Computed values

Sr2CeBiO6 (space group P21/c); r2SCAN; energy above hull: 50 meV/atom; cohesive energy: 5.37 eV/atom; states at Fermi level: 0.41 per eV per atom; unenhanced Sommerfeld coefficient: 9.7 mJ/(mol K²); density: 6.54 g/cm³; formation energy with spin-orbit coupling: -2.630 eV/atom
CoFeLaC2 (space group I-4m2, No. 119); r2SCAN; energy above hull: 151 meV/atom; cohesive energy: 5.84 eV/atom; states at Fermi level: 0.38 per eV per atom; unenhanced Sommerfeld coefficient: 4.45 mJ/(mol K²); density: 7.58 g/cm³
EuNpP2O8 (space group P-1, No. 2); r2SCAN+U; energy above hull: 0.0 meV/atom; states at Fermi level: 0.81 per eV per atom; unenhanced Sommerfeld coefficient: 22.8 mJ/(mol K²); density: 6.57 g/cm³; states at Fermi level with spin-orbit coupling: 0.82 per eV per atom
Ni5GeSe2 (space group I4/mmm, No. 139); r2SCAN+rVV10; energy above hull: 0.0 meV/atom; cohesive energy: 4.58 eV/atom; states at Fermi level: 0.43 per eV per atom; unenhanced Sommerfeld coefficient: 8.16 mJ/(mol K²); density: 7.60 g/cm³
Pd6MgAs (space group P4/mmm, No. 123); r2SCAN; energy above hull: 111 meV/atom; cohesive energy: 4.00 eV/atom; states at Fermi level: 0.66 per eV per atom; unenhanced Sommerfeld coefficient: 12.40 mJ/(mol K²); density: 10.14 g/cm³
Ni8CoFe2 (space group C2/m, No. 12); r2SCAN; energy above hull: 51 meV/atom; cohesive energy: 4.71 eV/atom; states at Fermi level: 0.76 per eV per atom; unenhanced Sommerfeld coefficient: 19.7 mJ/(mol K²); density: 8.96 g/cm³
Bi3PdZr5 (space group P63/mcm, No. 193); r2SCAN; energy above hull: 0.0 meV/atom; cohesive energy: 4.93 eV/atom; states at Fermi level: 0.62 per eV per atom; unenhanced Sommerfeld coefficient: 13.14 mJ/(mol K²); density: 9.84 g/cm³; formation energy with spin-orbit coupling: -0.513 eV/atom
PbNiSc (space group P-62m, No. 189); r2SCAN; energy above hull: 23 meV/atom; cohesive energy: 4.25 eV/atom; states at Fermi level: 0.29 per eV per atom; unenhanced Sommerfeld coefficient: 2.04 mJ/(mol K²); density: 9.32 g/cm³; formation energy with spin-orbit coupling: -0.424 eV/atom
IrPdCuS4 (space group Imma, No. 74); r2SCAN; energy above hull: 25 meV/atom; cohesive energy: 4.29 eV/atom; states at Fermi level: 0.12 per eV per atom; unenhanced Sommerfeld coefficient: 2.03 mJ/(mol K²); density: 6.72 g/cm³; formation energy with spin-orbit coupling: -0.445 eV/atom
Hf4NbRu5 (space group P4/mmm); r2SCAN; energy above hull: 21 meV/atom; cohesive energy: 7.07 eV/atom; states at Fermi level: 0.40 per eV per atom; unenhanced Sommerfeld coefficient: 9.5 mJ/(mol K²); density: 13.12 g/cm³; formation energy with spin-orbit coupling: -0.741 eV/atom
Ba6RhTe2I3 (space group C2/m); r2SCAN+rVV10; energy above hull: 7 meV/atom; cohesive energy: 3.95 eV/atom; states at Fermi level: 0.66 per eV per atom; unenhanced Sommerfeld coefficient: 18.6 mJ/(mol K²); density: 5.19 g/cm³; formation energy with spin-orbit coupling: -1.560 eV/atom
AlV2Ti (space group P4/mmm, No. 123); r2SCAN; energy above hull: 90 meV/atom; cohesive energy: 4.60 eV/atom; states at Fermi level: 0.73 per eV per atom; unenhanced Sommerfeld coefficient: 6.92 mJ/(mol K²); density: 4.85 g/cm³
GeIrO4 (space group Cmmm, No. 65); r2SCAN; energy above hull: 99 meV/atom; cohesive energy: 5.01 eV/atom; states at Fermi level: 0.24 per eV per atom; unenhanced Sommerfeld coefficient: 3.42 mJ/(mol K²); density: 9.02 g/cm³; formation energy with spin-orbit coupling: -1.302 eV/atom
BiAgLi2 (space group F-43m, No. 216); r2SCAN; energy above hull: 31 meV/atom; cohesive energy: 2.47 eV/atom; states at Fermi level: 0.008 per eV per atom; unenhanced Sommerfeld coefficient: 0.076 mJ/(mol K²); density: 7.01 g/cm³; formation energy with spin-orbit coupling: -0.369 eV/atom
Ga4TiSc3 (space group Pmma, No. 51); r2SCAN; energy above hull: 71 meV/atom; cohesive energy: 4.09 eV/atom; states at Fermi level: 0.39 per eV per atom; unenhanced Sommerfeld coefficient: 7.28 mJ/(mol K²); density: 5.36 g/cm³
Au2Pd9Mo (space group P4/mmm, No. 123); r2SCAN; energy above hull: 25 meV/atom; cohesive energy: 4.19 eV/atom; states at Fermi level: 0.94 per eV per atom; unenhanced Sommerfeld coefficient: 26.6 mJ/(mol K²); density: 13.06 g/cm³; formation energy with spin-orbit coupling: -0.077 eV/atom
Rh5Sc2SiB2 (space group P4/mbm, No. 127); r2SCAN; energy above hull: 0.0 meV/atom; cohesive energy: 6.20 eV/atom; states at Fermi level: 0.20 per eV per atom; unenhanced Sommerfeld coefficient: 4.6 mJ/(mol K²); density: 8.44 g/cm³
Os2Y2Ge2B (space group C2/m, No. 12); r2SCAN; energy above hull: 0.0 meV/atom; cohesive energy: 6.21 eV/atom; states at Fermi level: 0.35 per eV per atom; unenhanced Sommerfeld coefficient: 5.74 mJ/(mol K²); density: 9.42 g/cm³; formation energy with spin-orbit coupling: -0.715 eV/atom
NiV2P3 (space group C2/m, No. 12); r2SCAN; energy above hull: 45 meV/atom; cohesive energy: 4.76 eV/atom; states at Fermi level: 0.42 per eV per atom; unenhanced Sommerfeld coefficient: 5.94 mJ/(mol K²); density: 5.26 g/cm³
FeGa (space group R-3m); r2SCAN; energy above hull: 11 meV/atom; cohesive energy: 3.86 eV/atom; states at Fermi level: 0.48 per eV per atom; unenhanced Sommerfeld coefficient: 2.28 mJ/(mol K²); density: 7.85 g/cm³
Au5Pd6Mn (space group Cmmm, No. 65); r2SCAN; energy above hull: 6 meV/atom; cohesive energy: 3.95 eV/atom; states at Fermi level: 0.44 per eV per atom; unenhanced Sommerfeld coefficient: 12.6 mJ/(mol K²); density: 14.56 g/cm³; formation energy with spin-orbit coupling: -0.215 eV/atom
InAu4PdSr (space group I-4m2, No. 119); r2SCAN; energy above hull: 0.0 meV/atom; cohesive energy: 3.69 eV/atom; states at Fermi level: 0.44 per eV per atom; unenhanced Sommerfeld coefficient: 7.21 mJ/(mol K²); density: 12.86 g/cm³; formation energy with spin-orbit coupling: -0.551 eV/atom
CoTaHf (space group Ima2, No. 46); r2SCAN; energy above hull: 134 meV/atom; cohesive energy: 6.49 eV/atom; states at Fermi level: 0.92 per eV per atom; unenhanced Sommerfeld coefficient: 6.48 mJ/(mol K²); density: 14.18 g/cm³; formation energy with spin-orbit coupling: -0.157 eV/atom
Au3NiSc4 (space group P4/mmm, No. 123); r2SCAN; energy above hull: 17 meV/atom; cohesive energy: 4.63 eV/atom; states at Fermi level: 0.63 per eV per atom; unenhanced Sommerfeld coefficient: 12.00 mJ/(mol K²); density: 9.34 g/cm³; formation energy with spin-orbit coupling: -0.772 eV/atom